Simulation summary

1. CdHg2Zn2Te5 (space group C2): Stillinger-Weber (force field) volume of the unit cell (20 atoms) 630.3 Å³, volume per atom 31.51 Å³
2. Ir3WO8 (space group Immm): r²SCAN unit cell volume 264.1 Å³, number of formula units Z 2
3. HgAs2 (space group P-3m1): r²SCAN+D4 unit cell volume 82.11 Å³, number of atoms in the cell 3, volume per atom 27.37 Å³
4. KNaTiWN4 (space group I-4): MACE-MPA-0 (machine-learned potential) volume of the conventional unit cell (16 atoms) 268.2 Å³, volume per atom 16.76 Å³
5. Cd6S5Se (space group P3m1): PET-MAD-S 1.6 (machine-learned potential) conventional cell volume 310.8 Å³, number of formula units Z 1, volume per atom 25.90 Å³
6. ditantalum silicide (space group I4/mcm): r²SCAN volume of the unit cell (Z = 4) 192.1 Å³
7. BiSb (space group R3m): r²SCAN+D4 unit cell volume (hexagonal axes, Z = 3) 200.6 Å³
8. MgCd3Zn2O6 (space group P3m1): GGA-PBEsol volume of the conventional unit cell 135.1 Å³, number of atoms in the cell 12, volume per atom 11.26 Å³
9. PtAu (space group R-3m): MACE-MPA-0 (machine-learned potential) cell volume (hexagonal axes) 100.2 Å³, number of atoms in the cell 6
10. C6H12Cl2HgN4O3 (space group P-1): HSE06+D3 cell volume (Z = 2) 595.7 Å³
11. 15R-zinc sulfide (space group R3m): HSE volume of the conventional unit cell (hexagonal axes) 599.0 Å³, number of atoms in the cell 30
12. SnSi2 (space group Fm-3m): GGA-PBEsol unit cell volume 270.6 Å³, number of atoms in the cell 12
13. Sn3Ge3P8 (space group R3): GGA-PBE conventional cell volume (hexagonal axes) 967.8 Å³, number of formula units Z 3
14. V4InAlC2 (space group P-6m2): GGA-PBEsol unit cell volume 98.83 Å³, number of atoms in the cell 8
15. CuS4 (space group P2): GGA-PBE cell volume 639.4 Å³, number of atoms in the cell 20
16. CaPb3O2Po2 (space group Imma): GGA-PBEsol cell volume (32 atoms) 842.9 Å³, volume per atom 26.34 Å³
17. SrAl2Te4 (space group Fddd): r²SCAN+rVV10 volume of the unit cell (Z = 32) 7461 Å³, volume per atom 33.31 Å³
18. Tm3AsS2 (space group Immm): r²SCAN unit cell volume 252.0 Å³, number of atoms in the cell 12, volume per atom 21.00 Å³
19. Si3C5 (space group P-43m): Tersoff (force field) cell volume V (8 atoms) 76.02 Å³
20. Sn7Si5 (space group P3m1): LAK cell volume V 358.2 Å³, number of formula units Z 1
21. HfVSb (space group I4/mmm): GGA-PBEsol unit cell volume (12 atoms) 224.7 Å³
22. Li2GeMoO6 (space group R-3): WC volume of the conventional unit cell (hexagonal axes) 286.4 Å³, number of atoms in the cell 30, volume per atom 9.546 Å³
23. Sc2B3N5 (space group I-4m2): GGA-PBEsol conventional cell volume (20 atoms) 172.5 Å³
24. SnGe (space group P63mc): GGA-PBEsol cell volume V 113.7 Å³, number of atoms in the cell 4